* NiSrF$_{6}$(10$\bar{1}$0) slab [R$\bar{3}$m], F (out of 3 F) termination above 2 F (out of 3 F) and SrNi: r2SCAN+U surface relaxation Δz of the outer F atoms (relative to the slab center, outward positive) -0.02 angstrom
* Ca2Mg5Si8O22F2 [C2/m], (010) surface, ending in half a plane of O over Ca: r2SCAN surface relaxation Δz of the outer O atoms (relative to the slab center, outward positive) -0.03 angstrom
* V$_{3}$Mg$_{2}$O$_{8}$(110) slab [C2/m], O termination above O and MgV: r2SCAN+U surface relaxation Δz of the outer O atoms (relative to the slab center, outward positive) 0.17 angstrom
* SrZnCr(PO$_4$)$_2$($\bar{1}$11) surface [P$\bar{1}$, triclinic], top layer Zn (out of ZnO), then O (out of ZnO) and O: r2SCAN+U surface relaxation Δz of the outer Zn atoms (relative to the slab center, outward positive) -0.51 angstrom
* KHC2O4 [P21/c], (10-2) surface, ending in O over C: r2SCAN+rVV10 surface relaxation Δz of the outer O atoms (relative to the slab center, outward positive) -0.81 angstrom
* Sn$_{4}$Sr(010) slab [Cmcm], 2 Sn termination above Sr: r2SCAN surface relaxation Δz of the outer Sn atoms (relative to the slab center, outward positive) -0.19 angstrom
* alpha-Zn$_{2}$BaAs$_{2}$(100) slab [Pnma], half a plane of Ba termination above As, Zn, Zn, As, As, Zn, Zn, As, 2 Ba and As: r2SCAN surface relaxation Δz of the outer Ba atoms (relative to the slab center, outward positive) -0.43 angstrom
* LaSO$_{4}$Cl(010) slab [P2$_{1}$/c], O (out of SO$_{2}$) termination above Cl, SO (out of SO$_{2}$), O, O, La, La, O, O and SO$_{2}$: r2SCAN surface relaxation Δz of the outer O atoms (relative to the slab center, outward positive) -0.04 angstrom
* ZnFe$_{2}$As$_{2}$O$_{10}$H$_{2}$(011) slab [P2$_{1}$/c], 0.5 H (out of OH) termination above half a plane of O, half a plane of Zn, half a plane of O, OH$_{0.5}$ (out of OH), FeO, H, O, O, As, O, O, O, Fe and O: r2SCAN+U surface relaxation Δz of the outer H atoms (relative to the slab center, outward positive) 0.07 angstrom
* SnBaGeO$_{5}$(100) slab [C2/c], O termination above O and BaSnGeO: r2SCAN surface relaxation Δz of the outer O atoms (relative to the slab center, outward positive) -0.19 angstrom
* MoSi(001) slab [P4/nmm], Si termination above Mo: r2SCAN surface relaxation Δz of the outer Si atoms (relative to the slab center, outward positive) -0.13 angstrom
* Ta$_{4}$ScB$_{6}$(010) slab [Cmmm], B termination above Ta, Ta, B and B: r2SCAN surface relaxation Δz of the outer B atoms (relative to the slab center, outward positive) -0.24 angstrom
* OsV(111) slab [Pm$\bar{3}$m], half a plane of Os termination above V: r2SCAN surface relaxation Δz of the outer Os atoms (relative to the slab center, outward positive) -0.38 angstrom
* Ru$_{2}$Sr$_{2}$Ge$_{2}$N(001) slab [C2/m], Sr termination above Ge: r2SCAN surface relaxation Δz of the outer Sr atoms (relative to the slab center, outward positive) -0.09 angstrom
* Cu$_{3}$Si (tricopper silicide) [I4/mmm], (101) face, half a plane of Si termination above Cu: r2SCAN surface relaxation Δz of the outer Si atoms (relative to the slab center, outward positive) -0.33 angstrom
* BiRb$_{3}$Se$_{3}$(210) slab [P2$_{1}$3], Bi termination above Rb: r2SCAN+rVV10 surface relaxation Δz of the outer Bi atoms (relative to the slab center, outward positive) 0.32 angstrom
* Ca5Ga2N4 [Cmce], (001) surface, ending in half a plane of Ca over CaN: r2SCAN surface relaxation Δz of the outer Ca atoms (relative to the slab center, outward positive) -0.05 angstrom
* PbFCl-type zirconium oxide sulfide(001) slab, S termination above Zr: r2SCAN surface relaxation Δz of the outer S atoms (relative to the slab center, outward positive) 0.11 angstrom
* NiTmSi$_{2}$(131) slab [Cmcm], Ni termination above Si: r2SCAN surface relaxation Δz of the outer Ni atoms (relative to the slab center, outward positive) -0.28 angstrom
* AgYTe$_{2}$(001) slab [P$\bar{4}$2$_{1}$m], 2 Te termination above Y: r2SCAN+rVV10 surface relaxation Δz of the outer Te atoms (relative to the slab center, outward positive) 0.12 angstrom
* Be2Sn2AsP3 [C2], (100) surface, ending in half a plane of P over BeSn: r2SCAN surface relaxation Δz of the outer P atoms (relative to the slab center, outward positive) -0.03 angstrom
* Pt5InSi [P4/mmm], (112) surface, ending in 2 Pt over PtInSi: r2SCAN surface relaxation Δz of the outer Pt atoms (relative to the slab center, outward positive) -0.12 angstrom
* Al$_{2}$Cs$_{2}$Si$_{3}$O$_{10}$(010) slab [Fdd2], AlO termination above O: r2SCAN surface relaxation Δz of the outer O atoms (relative to the slab center, outward positive) -0.17 angstrom, surface relaxation Δz of the outer Al atoms (relative to the slab center, outward positive) -0.74 angstrom
* TiAlN$_{2}$(100) slab [P4/mmm], half a plane of AlN termination above TiN: r2SCAN surface relaxation Δz of the outer Al atoms (relative to the slab center, outward positive) -0.29 angstrom, surface relaxation Δz of the outer N atoms (relative to the slab center, outward positive) -0.07 angstrom
* Cr$_{3}$NaO$_{8}$(112) slab [C2/m], O termination above O: r2SCAN+U surface relaxation Δz of the outer O atoms (relative to the slab center, outward positive) 0.03 angstrom
* Al$_{2}$EuGe(210) slab [Pnma], Al termination above Ge: r2SCAN surface relaxation Δz of the outer Al atoms (relative to the slab center, outward positive) -0.02 angstrom
* TlKBr$_{4}$(010) slab [Pnna], half a plane of K termination above Br: r2SCAN+rVV10 surface relaxation Δz of the outer K atoms (relative to the slab center, outward positive) -0.41 angstrom
* wurtzite-stannite MnCu$_{2}$GeSe$_{4}$(010) slab, 2 Se termination above 2 Cu: r2SCAN surface relaxation Δz of the outer Se atoms (relative to the slab center, outward positive) 0.07 angstrom
* MoScBiO$_{6}$(10$\bar{1}$2) slab [P$\bar{3}$1c], 2 O termination above O: r2SCAN surface relaxation Δz of the outer O atoms (relative to the slab center, outward positive) -0.05 angstrom
* β-strontium disilicide(001) slab [I4$_{1}$/amd], Si termination above Sr: r2SCAN surface relaxation Δz of the outer Si atoms (relative to the slab center, outward positive) -0.02 angstrom
* VWO4 [Cmmm], (110) surface, ending in half a plane of V over O: r2SCAN surface relaxation Δz of the outer V atoms (relative to the slab center, outward positive) -0.55 angstrom
* triclinic dimagnesium diborate(10$\bar{2}$) slab, O termination above O and Mg$_{2}$B$_{2}$O: r2SCAN surface relaxation Δz of the outer O atoms (relative to the slab center, outward positive) -0.11 angstrom